Calculated properties

Mo4W3Ta4 (C2/m), (100) slab, slab thickness = 14.3 Å by r2SCAN → density of states within about 0.2 eV of the Fermi level 0.746 states/eV per atom
alpha-hexacelsian (Al2BaSi2O8) by PBEsol → energy of formation -3.06 eV per atom [measured: Al2BaSi2O8 (phase not stated): formation enthalpy -4222.1 kJ/mol (298 K)]